CrTiVS4 in Cm / r2SCAN / shear modulus: 56.2 GPa / Young's modulus: 136 GPa / Poisson ratio: 0.21 / density: 3.88 g/cm³ / hydrostatic bulk modulus: 76.8 GPa / universal anisotropy index: 0.23
GaCo2Y6 in Immm / r2SCAN / shear modulus: 29.7 GPa / Young's modulus: 75.2 GPa / Poisson ratio: 0.26 / density: 5.35 g/cm³ / hydrostatic bulk modulus: 53.0 GPa / universal anisotropy index: 0.03
Al2Si2O7 in C2/c / r2SCAN / shear modulus: 88 GPa / Young's modulus: 220 GPa
C10H4Br4N2 in P-1 / r2SCAN+rVV10 / shear modulus: 5.3 GPa / Young's modulus: 13.5 GPa / Poisson ratio: 0.28 / density: 2.58 g/cm³ / hydrostatic bulk modulus: 9.7 GPa / universal anisotropy index: 4.3
MgCuYTe3 in P21/m / r2SCAN+rVV10 / shear modulus: 23.0 GPa / Young's modulus: 59.1 GPa / Poisson ratio: 0.29 / density: 5.85 g/cm³ / hydrostatic bulk modulus: 44.2 GPa / universal anisotropy index: 1.5
In5CuSe8 in C2 / r2SCAN+rVV10 / shear modulus: 17.9 GPa / Young's modulus: 46.1 GPa / Poisson ratio: 0.29 / density: 5.49 g/cm³ / hydrostatic bulk modulus: 35.9 GPa / universal anisotropy index: 1.2
InRh4Sb3 in Pm / r2SCAN / shear modulus: 64.1 GPa / Young's modulus: 167 GPa / Poisson ratio: 0.30 / density: 9.95 g/cm³ / hydrostatic bulk modulus: 137 GPa / universal anisotropy index: 0.64
Rb2ThF6 in P-62m / r2SCAN / shear modulus: 20.4 GPa / Young's modulus: 53.6 GPa / Poisson ratio: 0.31 / density: 5.50 g/cm³ / hydrostatic bulk modulus: 46.6 GPa / universal anisotropy index: 0.88
Zn4VZr in F-43m / r2SCAN / shear modulus: 70.0 GPa / Young's modulus: 175 GPa / Poisson ratio: 0.25 / density: 7.30 g/cm³ / hydrostatic bulk modulus: 116 GPa / universal anisotropy index: 0.00
ZnPd2Ti in Pmmn / r2SCAN / shear modulus: 53.8 GPa / Young's modulus: 146 GPa / Poisson ratio: 0.36 / density: 9.28 g/cm³ / hydrostatic bulk modulus: 171 GPa / universal anisotropy index: 0.73
YNiIrGe2 in P4/nmm / r2SCAN / shear modulus: 76.3 GPa / Young's modulus: 197 GPa / Poisson ratio: 0.29 / density: 9.76 g/cm³ / hydrostatic bulk modulus: 154 GPa / universal anisotropy index: 0.04
ordered Ga0.7Al0.3 in C2/m / r2SCAN / shear modulus: 8.5 GPa / Young's modulus: 24.3 GPa / Poisson ratio: 0.44 / density: 5.54 g/cm³ / hydrostatic bulk modulus: 64.7 GPa / universal anisotropy index: 3.8